Simulation summary

compound	functional	remark	result
monoclinic NbSb₂ (101̄)/tetragonal Ta₂Ni (101)	r²SCAN+rVV10	-	work of separation (WoS) 3.26 J/m^2; shortest nearest-neighbour distance across the interface 2.35 angstrom; work function difference (NbSb₂ minus Ta₂Ni) 0.873 eV
P-6m2 WN(0001) on Pm-3m PrMg(111), fit 3	r²SCAN+rVV10	-	work of separation (WoS) 4.63 J/m^2; shortest nearest-neighbour distance across the interface 2.14 angstrom; work function difference (WN minus PrMg) 3.85 eV
P63/mmc MoS2(0001) on Imma Ca3GeO(011)	r²SCAN+rVV10	-	work of separation (WoS) 0.903 J/m^2; shortest nearest-neighbour distance across the interface 2.85 angstrom
cubic YIr₂ (110)/orthorhombic ScAlO₃ (001)	r²SCAN+rVV10	this method failed a lab check: work of separation	work of separation (WoS) 2.02 J/m^2
ScTe₃ homobilayer	r²SCAN+rVV10	this method failed a lab check: work of separation	reversible work of separation per unit interface area 0.389 J/m^2
hexagonal Zn (0001)/tetragonal AlInAs₂ (100) [zincblende (110)]	r²SCAN+rVV10	this method failed a lab check: work of separation	work of separation (WoS) 0.601 J/m^2
rhombohedral GaF₃ (011̄2)/tetragonal TeO₂ (100)	r²SCAN+rVV10	-	work of separation (WoS) 0.17 J/m^2; shortest nearest-neighbour distance across the interface 2.73 angstrom; interfacial dipole energy 0.03 eV
body-centered tetragonal In (001)/A15 Nb₃Au (100)	r²SCAN+rVV10	-	work of separation (WoS) 2.67 J/m^2; shortest nearest-neighbour distance across the interface 2.70 angstrom; work function difference (In minus Nb₃Au) 0.0989 eV
monoclinic XeF₄ (102̄)/tetragonal CuGaS₂ (101)	r²SCAN+rVV10	-	work of separation (WoS) 1.43 J/m^2; shortest nearest-neighbour distance across the interface 1.85 angstrom; interfacial dipole energy 3.15 eV
L12 NbRh₃ (100)/α-BaCu₂S₂ (001)	r²SCAN+rVV10	this method failed a lab check: work of separation	work of separation (WoS) 2.92 J/m^2
Rh(111) on SrO-ended SrTiO3(001) (cubic perovskite structure)	r²SCAN+rVV10	this method failed a lab check: a work of adhesion's change between two substrates	interfacial cleavage energy 1.03 J/m^2; W_adh (upper limit 2 × metal surface energy) 1.03 J/m^2; angle of contact 128 degrees
cubic MgPd (100)/monoclinic As₂Se₃ (010), coincidence cell 2	r²SCAN+rVV10	this method failed a lab check: work of separation	work of separation (WoS) 1.47 J/m^2
Pm-3m NiAl(110) on Fm-3m Cu(110)	r²SCAN+rVV10	-	work of separation (WoS) 3.12 J/m^2; shortest nearest-neighbour distance across the interface 2.37 angstrom; work function difference (NiAl minus Cu) 0.40 eV
Fd-3m YNi2(110) on F-43m GaAs(110)	r²SCAN+rVV10	this method failed a lab check: work of separation	work of separation (WoS) 2.57 J/m^2
F-43m GaSb(110) on Pnnm RuSb2(010)	r²SCAN+rVV10	-	work of separation (WoS) 1.34 J/m^2; shortest nearest-neighbour distance across the interface 2.65 angstrom; interfacial dipole energy -0.267 eV
cubic RbCl (100)/orthorhombic Si₂N₂O (010)	r²SCAN+rVV10	-	work of separation (WoS) 1.45 J/m^2; shortest nearest-neighbour distance across the interface 2.18 angstrom; interfacial dipole energy -1.63 eV
orthorhombic Mo₂C (010)/cubic ZnS (110)	r²SCAN+rVV10	this method failed a lab check: work of separation	work of separation (WoS) 2.14 J/m^2
cubic ThN (111)/hexagonal Ru₇B₃ (0001)	r²SCAN+rVV10	-	work of separation (WoS) 4.81 J/m^2; shortest nearest-neighbour distance across the interface 2.81 angstrom; work function difference (ThN minus Ru₇B₃) -0.98 eV
Cmcm Al2TiO5(010) on C2/m MgMoO4(010)	r²SCAN+rVV10	-	work of separation (WoS) 0.80 J/m^2; shortest nearest-neighbour distance across the interface 1.98 angstrom; interfacial dipole energy 0.60 eV
tetragonal Sn (110)/orthorhombic Rb₂P₃ (111)	r²SCAN+rVV10	this method failed a lab check: work of separation	work of separation (WoS) 0.461 J/m^2
tetragonal PrSF (001)/orthorhombic PdS₂ (001)	r²SCAN+rVV10	-	work of separation (WoS) 0.58 J/m^2; shortest nearest-neighbour distance across the interface 3.07 angstrom; interfacial dipole energy 0.31 eV
D03 LaMg₃ (111)/trigonal NiTe₂ (0001)	r²SCAN+rVV10	-	work of separation (WoS) 1.84 J/m^2; shortest nearest-neighbour distance across the interface 2.87 angstrom; work function difference (LaMg₃ minus NiTe₂) -2.35 eV
cubic NiAl (110)/trigonal La₂O₂S (0001), coincidence cell 2	r²SCAN+rVV10	this method failed a lab check: work of separation	work of separation (WoS) 1.03 J/m^2
hexagonal V₂AlC (101̄0)/orthorhombic IrSi (010)	r²SCAN+rVV10	-	work of separation (WoS) 2.69 J/m^2; shortest nearest-neighbour distance across the interface 2.43 angstrom; work function difference (V₂AlC minus IrSi) -0.596 eV
orthorhombic Pd₃Te₂ (010)/tetragonal PbTiO₃ (100)	r²SCAN+rVV10	this method failed a lab check: work of separation	work of separation (WoS) 0.952 J/m^2
rhombohedral CdCN₂ (011̄2)/orthorhombic AlGaN₂ (100) [wurtzite (11-20)]	r²SCAN+rVV10	-	work of separation (WoS) 1.36 J/m^2; shortest nearest-neighbour distance across the interface 1.89 angstrom; interfacial dipole energy -0.695 eV
TiSe₂ homobilayer	r²SCAN+rVV10	this method failed a lab check: work of separation	reversible work of separation per unit interface area 0.332 J/m^2
tetragonal Ti₅Se₄ (110)/cubic Mo₃Ge (100)	r²SCAN+rVV10	-	work of separation (WoS) 1.81 J/m^2; shortest nearest-neighbour distance across the interface 2.42 angstrom; work function difference (Ti₅Se₄ minus Mo₃Ge) -0.41 eV
tetragonal MgH₂ (100)/rock-salt MgO (100)	r²SCAN+rVV10	-	work of separation (WoS) 1.01 J/m^2; shortest nearest-neighbour distance across the interface 1.89 angstrom; interfacial dipole energy 1.34 eV
hexagonal Hf (0001)/hexagonal TaS₂ (0001), coincidence cell 2	r²SCAN+rVV10	-	work of separation (WoS) 4.54 J/m^2; shortest nearest-neighbour distance across the interface 2.61 angstrom; work function difference (Hf minus TaS₂) -1.69 eV
K (110)–Ta₂C (0001) (anti-CdI2 structure) interface	r²SCAN+rVV10	-	interfacial cleavage energy 1.20 J/m^2; W_adh (upper limit 2 × metal surface energy) 0.26 J/m^2; angle of contact 0 degrees; interfacial distance 3.21 angstrom
α-MoGe₂ (101)/tetragonal InGaAs₂ (100) [zincblende (110)]	r²SCAN+rVV10	this method failed a lab check: work of separation	work of separation (WoS) 1.76 J/m^2